Calculated properties

[HSE06+D3] AuS3O9F3 in P21/c: total spin moment = 0.00 μB/formula unit
[GGA-PBEsol] monoclinic CdMnTe₂ in Cm: net magnetic moment = 0.00 μB per formula unit
[r²SCAN] orthorhombic SrCaZr₂O₆ in Pmc2₁: magnetic moment = 0.00 μB/formula unit
[r²SCAN] orthorhombic NaCuZrSe₃ in Pnma: total moment μ_tot = 0.00 μB per formula unit
[r²SCAN] CoGeO3 in C2/c: magnetic moment per formula unit = 0.00 μB
[r²SCAN] cubic Ni₂BeGe in Fm-3m: total magnetic moment = 0.00 μB per formula unit
[r²SCAN+rVV10] CaMgTe2 in P4/nmm: net moment m per formula unit = 0.00 Bohr magnetons
[r²SCAN] tetragonal La₄ScIn₃ in I4/mmm: total magnetic moment = 0.00 μB per formula unit
[GGA-PBE] orthorhombic Ni₅Si₃ in Pbam: total spin moment per formula unit = 0.00 μB
[r²SCAN] tetragonal YNpAs₂ in P4/mmm: total magnetic moment = 0.00 μB/formula unit
[LDA] elpasolite K₂NaCrF₆: total magnetic moment = 3.0 μB/formula unit
[r²SCAN] tetragonal Ti₄Ta₅Zn₄Sn₆Ge₂ in P4/mbm (remark: the magnetic order is undecided): magnetic moment = 0.70 μB per formula unit
[r²SCAN+D3] BiIrS in P213: magnetic moment per formula unit = 0.00 μB
[r²SCAN+rVV10] LaMnSbO6 in P312 (remark: other calculations of this phase find no net moment): total moment μ_tot = 3.00 μB per formula unit
[r²SCAN+rVV10] triclinic BiInTa₂O₈ in P-1: magnetic moment = 0.00 μB per formula unit
[GGA-PBEsol] orthorhombic Ni₂Ir in Cmcm: magnetic moment = 0.00 μB per formula unit
[r²SCAN] NaCrSe in P4/nmm: magnetic moment = 0.00 μB/formula unit
[r²SCAN+rVV10] monoclinic NaTl₄O₂I in C2/c: total spin moment = 0.00 μB/formula unit
[r²SCAN] monoclinic TlTaO₄ in P2/c: total magnetic moment per formula unit = 0.00 μB
[r²SCAN] monoclinic Na₄V₂O₇ in C2/c: magnetic moment per formula unit = 0.00 μB
[r²SCAN] orthorhombic CaMg₂Pt in Cmcm: net moment per formula unit = 0.00 μB
[r²SCAN+rVV10] hexagonal AuScTe₃ in P6₃/mmc: magnetic moment = 0.00 μB/formula unit
[r²SCAN] monoclinic Tc₃CoRu₉ in Pm (remark: the magnetic order is undecided): magnetic moment per formula unit = 1.93 μB
[GGA-PBEsol] trigonal Ta₂NbMoCo₈ in P3m1 (remark: another spin order may be lower): magnetic moment = 5.09 μB per formula unit
[r²SCAN] skutterudite NiSb₃: magnetic moment = 0.00 μB per formula unit
[r²SCAN] orthorhombic ErGa₂ in Imma (remark: 4f moments left out): net moment m per formula unit = 0.00 Bohr magnetons
[r²SCANh] triclinic Sr₁₆PbBi₇PtSc₇O₄₈ in P-1: net magnetic moment = 0.00 μB per formula unit
[r²SCAN] tetragonal RbCa₂V₃O₁₀ in P4/mmm: total spin moment per formula unit = 0.00 μB
[r²SCAN+rVV10] monoclinic Tl₂Hg₃Te₄ in C2/c: net moment per formula unit = 0.00 μB
[WC] TiIrCoCu in F-43m (remark: another spin order may be lower): magnetic moment = 0.58 μB/formula unit
[GGA-PBEsol] rhombohedral Na₃AlH₆ (sodium aluminum hexahydride) in R-3: total magnetic moment per formula unit = 0.00 μB
[r²SCAN+rVV10] KAuSe2 in P4/mbm: magnetic moment per formula unit = 0.00 μB